Simulation summary

crystal & space group & case & theory & remark & charge-state transition level (0/1-) referenced to the VBM [eV] & charge-state transition level (0/1-) under the CBM [eV] \\
\hline
BaZnAsF & P4/nmm, #129 & C dopant on an As site & HSE06 & further charges may be stable & 0.46 & 0.55 \\